Task: estimate the DFT-PBE result for orthorhombic Cs$_{3}$NbSn$_{5}$ in Cmcm.
Answer: volume of the unit cell 1525 Å³, number of formula units Z 4 and volume per atom 42.35 Å³

Q: What does GFN1-xTB (tight binding) give for 3R-MoSe$_{2}$ (remark: doubtful: it relaxed to a cell whose proportions differ from the given one's by over 8%)?
A: The volume of the unit cell (hexagonal axes) is 181.5 Å³ and the number of formula units Z is 3.

Task: estimate the DFT-PBE result for cubic Mg$_{4}$TeSe$_{3}$ in P$\bar{4}$3m.
Answer: volume of the unit cell 229.2 Å³ and number of formula units Z 1

Task: estimate the SevenNet-0 (machine-learned potential) result for rhombohedral NaInF$_{4}$ in R$\bar{3}$m.
Answer: volume of the unit cell (hexagonal axes) 240.9 Å³ and number of atoms in the cell 18

Task: estimate the PET-MAD-S 1.6 (machine-learned potential) result for beta-BaZn$_{2}$P$_{2}$.
Answer: volume of the unit cell (10 atoms) 212.5 Å³

Task: estimate the DFT-r2SCAN result for tetragonal UScPt$_{6}$ in P4/mmm.
Answer: volume of the unit cell 134.3 Å³ and number of atoms in the cell 8

Task: estimate the HSEsol result for monoclinic Pb$_{7}$HgAl$_{16}$Se$_{16}$S$_{16}$ in P2.
Answer: volume of the unit cell 1348 Å³ and number of formula units Z 1

Task: estimate the PBE+D3(BJ) result for ordered Bi3SbSe0.5S0.5Te5 in P1.
Answer: volume of the unit cell (20 atoms) 647.2 Å³ and volume per atom 32.36 Å³